DFT results

Compound & Symmetry & Functional & Field gradient Vzz (Cs) [×10²¹ V/m²] & Field gradient's asymmetry (Cs) & Quadrupole coupling size (Cs) [MHz] & Highest NQR line (Cs) [MHz] & Field gradient Vzz (Mg) [×10²¹ V/m²] & Field gradient's asymmetry (Mg) \\
\hline
MnMgCsCl$_{6}$ & C2 & r²SCAN+U+rVV10 & -8.03 & 0.17 & 0.666 & 0.142 & -0.68 & 0.95 \\